According to r2SCAN meta-GGA, β-cerium disulfide has a magnetization M of 0.33 μB per atom. At the DD-RSH-CAM level, B₁₀O₉N₄ in Amm2, #38 shows a calculated band gap of 8.19 eV. According to r2SCAN meta-GGA, Ca2HfRh4As3 in P-4m2 has a maximum ρλ over the transport axes of 28.5 ×10⁻¹⁶ Ω m². According to HSE06 hybrid DFT, Zr₂TiZn₃ in P4/mmm, #123 has a calculated band gap of 0.00 eV. According to r2SCAN+rVV10 and r2SCAN, In₃ZrF₇ in P1, #1 has an electron Fröhlich parameter αe of 3.74, a polaron binding energy E_pol (electron) of 122 meV, an electron polaron mass of 1.5 mₑ, a Fröhlich coupling constant α for holes of 5.19, a h⁺ polaron binding energy of 173 meV and a ⟨ħω_LO⟩ of 31 meV. At the r2SCAN+SOC level, electrons in GeRuS in Pmn21 (remark: The undoped crystal's own electrons and holes change the coefficient by 10 μV/K or more up to 10¹⁸ per cm³ at 600 K and up to 10¹⁹ at 900 K, and the second set's often at heavier doping and lower temperature too. Those values hang on the gap, and on giving electrons and holes the same relaxation time. r2SCAN usually makes a gap too narrow. HSE06 gives these bands a gap of 1.34 eV) shows a peak τ-scaled power factor σS²/τ at room temperature under the constraint abs(S) ≥ 100 μV K⁻¹ of 12 ×10¹⁰ W/(m K² s). According to HSE06 hybrid DFT, Y₆ZrO₁₂(213̄1) surface in R3̄, #148 (top layer 2 O (out of 3 O), then O, 2 O, Y, Y, Y₂Zr, Y, Y, 2 O, O, 3 O and 3 O, from the bulk band edges) has a CBM depth below vacuum of 4.86 eV. At the DFT-LDA level, AgZnVO₄ in I4̄, #82 shows a min. optical phonon freq. at Γ (imag. as negative) of 67.20 1/cm. According to r2SCAN meta-GGA, NbMo₇Si₁₆ in P4/mmm, #123 has a volume per atom of 13.5 Å^3/atom. According to DD-RSH-CAM, the lutetium self-interstitial in Lu₃AlO₆ in Cmc2₁, #36 has a (+3/+1) defect level above the top of the valence band of 5.07 eV, a (+3/+1) defect level below the bottom of the conduction band of 2.17 eV, a (+1/0) defect level above the top of the valence band of 6.73 eV, a (+1/0) defect level below the bottom of the conduction band of 0.52 eV, a (0/−2) defect level above the top of the valence band of 6.80 eV and a (0/−2) defect level below the bottom of the conduction band of 0.45 eV. According to r2SCAN meta-GGA, CaAu₄Ga₂Sn in R3̄m, #166 has a 5d-projected electron count per Au site in the occupied bands of 9.6, a gold 5d band centre (filled states only, Fermi level at zero) of -4.94 eV, a 4s-projected electron count per Ga site in the occupied bands of 1.5, a gallium 4s band centre (filled states only, Fermi level at zero) of -6.48 eV, a 4p-projected electron count per Ga site in the occupied bands of 2.4 and a gallium 4p band centre (filled states only, Fermi level at zero) of -3.71 eV. At the r2SCAN meta-GGA level, YAuRu2O6 in P21/c shows a D_calc of 7.91 g/cm^3, an energy relative to competing phases of 99 meV/atom, a cohesive energy Ec of 5.36 eV per atom and a density of states at the Fermi level of 0.17 per eV per atom.